- Ba2CF2O3 (space group Pbcn), at 300 K: DFT (r2SCAN) cubic forces at classical thermal displacements percent of harmonic 15
- CuZnF6 (space group P-31c): DFT (r2SCAN) log moment slope with log volume -0.46, hydrostatic bulk modulus 52.9 GPa
- Ir2LaSn2 (space group P21/m): DFT (r2SCAN) elastic constant (C11) 164 GPa, elastic constant (C12) 94.0 GPa, elastic constant (C13) 112 GPa, elastic constant (C22) 167 GPa, elastic constant (C23) 126 GPa, elastic constant (C33) 155 GPa
- Mg8RhZn2 (space group C2/m): DFT (r2SCAN) elastic constant (C11) 86.2 GPa, elastic constant (C12) 18.0 GPa, elastic constant (C13) 32.2 GPa, elastic constant (C22) 103 GPa, elastic constant (C23) 37.7 GPa, elastic constant (C33) 98.8 GPa
- LaCu3P2 (space group C2/m): DFT (r2SCAN) elastic constant (C11) 153 GPa, elastic constant (C12) 23.3 GPa, elastic constant (C13) 77.7 GPa, elastic constant (C22) 179 GPa, elastic constant (C23) 71.3 GPa, elastic constant (C33) 153 GPa
- zinc-blende AsGa (space group F-43m), As–Cu defect pair (As_Ga–Cu_Ga): DFT (r2SCAN) transition level above valence band (+1/0) 0.00 eV, transition level above valence band (0/-1) 0.76 eV
- HfOZr (space group P3m1): DFT-PBEsol energy of formation -1.8 eV/atom
- AsCs2Sn (space group Pbcm): r²SCAN+rVV10 resistivity times mean free path along worst axis 584 ×10⁻¹⁶ Ω m²
- K3NpS8Sc3 (space group R-3m): r²SCAN+rVV10 shifted to the HSE06 gap refractive index at long wavelengths 2.14, electronic permittivity 4.59, refractive index at 589 nm 2.22, birefringence at long wavelengths 0.164, birefringence at 589 nm 0.198, Abbe number 19
- Ca3Mg2Pd3 (space group P63/mcm): DFT (r2SCAN) colour CIELAB (L*) 86, colour CIELAB (a*) 0.00, colour CIELAB (b*) 19, colour CIELAB (C*) 19
- Ca2HfO4 (space group Pbam), mobile holes (h⁺): r²SCAN with spin–orbit coupling Seebeck coefficient at 300 K (doping 1e+18 per cm³) 670 μV/K, Seebeck coefficient at 300 K (doping 1e+19 per cm³) 472 μV/K, Seebeck coefficient at 300 K (doping 1e+20 per cm³) 280 μV/K, Seebeck coefficient at 300 K (doping 1e+21 per cm³) 114 μV/K
- Al4C4Si (space group P63mc), at 300 K: DFT (r2SCAN) frequency below which heat is carried (50%) 149 cm-1, frequency below which heat is carried (90%) 366 cm-1
- FeMn2S3 (space group P63/mcm): DFT (r2SCAN) density 4.44 g/cm³, cohesive energy 4.18 eV/atom
- CaLa2Te3 (space group P-3m1), (10-10) facet, 7.8 Å film: DFT (r2SCAN) surface energy 1.0 J/m2
- O3SbSr (space group P21/c): hybrid DFT (HSE06) energy of formation -2.0 eV/atom
- CoNi3Ge2Si2 (space group Pmn21): DFT (r2SCAN) bulk modulus 173 GPa
- AsTeY2 (space group R-3m): r²SCAN+rVV10 energy of formation -1.8 eV/atom
- Ag3F8Mn (space group R-3): r²SCAN+U (remark: metallic, and in good metals electrons carry most of the heat) bulk over shear modulus 5.06, longitudinal sound speed 3.91 km/s, transverse sound speed 1.54 km/s, mean sound speed 1.75 km/s, Debye temperature 219 K, minimum lattice thermal conductivity 0.69 W/(m K)
- Mo2O4(P2O7) (space group Pnma), F on O's site, site 4c at 0.05 0.25 0.08: r²SCAN with HSE06 band edges transition level above valence band (+1/0) 2.77 eV, transition level below conduction band (+1/0) 1.44 eV
- Fr2KYF6 (space group Fm-3m): r²SCAN shifted to the HSE06 gap with spin–orbit coupling refractive index at long wavelengths 1.51, electronic permittivity 2.29, refractive index at 589 nm 1.52, Abbe number 82, onset of direct absorption at 1 per μm 8.27 eV, calculated onset above band gap 0.04 eV
- Bi4MgO8Sr (space group Cm): DFT (r2SCAN) (remark: doubtful: it includes the strain energy of another functional's geometry) energy of formation -1.8 eV/atom
- MnCr2Se3S (space group Cm), at 600 K: DFT (r2SCAN) median free path (heat carriers) 10 nm, median speed (heat carriers) 2.5 km/s, median lifetime (heat carriers) 4.1 ps
- Bi2HgSn2 (space group C2/m): r²SCAN+rVV10 plasma frequency 7.54 eV, rms Fermi velocity 11.2 ×10⁵ m/s, resistivity times mean free path 10.3 ×10⁻¹⁶ Ω m², lowest plasma frequency 7.06 eV, highest plasma frequency 8.24 eV, resistivity times mean free path along best axis 9.05 ×10⁻¹⁶ Ω m²
- Pd5Sn (space group C2/m), Pt-on-Pd substitution (site 3 of 3), 1 in 30: DFT-PBEsol substitution energy 0.2 eV
- CRe2 (space group P63/mmc): DFT (r2SCAN) plasma frequency 6.20 eV, rms Fermi velocity 8.57 ×10⁵ m/s, resistivity times mean free path 11.0 ×10⁻¹⁶ Ω m², lowest plasma frequency 5.10 eV, highest plasma frequency 7.96 eV, resistivity times mean free path along best axis 6.77 ×10⁻¹⁶ Ω m²
- AsIn4PSb2 (space group R3m): hybrid DFT (HSE06) volume 31 Å³/atom
- P2S6Zr (space group P42/m), CB electrons: HSE06 with spin–orbit coupling Seebeck coefficient at 300 K (doping 1e+18 per cm³) -469 μV/K, Seebeck coefficient at 300 K (doping 1e+19 per cm³) -274 μV/K, Seebeck coefficient at 300 K (doping 1e+20 per cm³) -107 μV/K, Seebeck coefficient at 300 K (doping 1e+21 per cm³) -44 μV/K
- Ba9As4S15 (space group R3m): r²SCAN+rVV10 bulk over shear modulus 2.13, longitudinal sound speed 3.79 km/s, transverse sound speed 2.04 km/s, mean sound speed 2.27 km/s, Debye temperature 219 K, minimum lattice thermal conductivity 0.46 W/(m K)
- Ti2P (space group P-62m): DFT (r2SCAN) plasma frequency 2.23 eV, rms Fermi velocity 1.81 ×10⁵ m/s, resistivity times mean free path 20.9 ×10⁻¹⁶ Ω m², lowest plasma frequency 1.94 eV, highest plasma frequency 2.37 eV, resistivity times mean free path along best axis 19.9 ×10⁻¹⁶ Ω m²
- stannite-type Cu2GeTe4Zn, dilute solid solution of gallium: r²SCAN+rVV10 (remark: it replaces Ge; with a chemical potential of -0.14 eV for the replaced atom) heat of solution from its element -1.06 eV
- BaNO2Ta (space group P4/mmm): r²SCAN with spin–orbit coupling (remark: The undoped crystal's own electrons and holes change the coefficient by 10 μV/K or more up to 10¹⁹ per cm³ at 900 K, and the second set's often at heavier doping and lower temperature too. Those values hang on the gap, and on giving electrons and holes the same relaxation time. r2SCAN usually makes a gap too narrow. HSE06 gives these bands a gap of 1.43 eV) undoped Seebeck coefficient with scattering by density of states (300 K) -143 μV/K, undoped Seebeck coefficient with scattering by density of states (600 K) -79 μV/K, undoped Seebeck coefficient with scattering by density of states (900 K) -120 μV/K
- GeSi2 (space group P-3m1), +1.5% biaxial strain in the (0001) plane: DFT (r2SCAN) energy relative to the unstrained cell 6.062 meV/atom, mean in-plane stress, positive in tension 3.116 GPa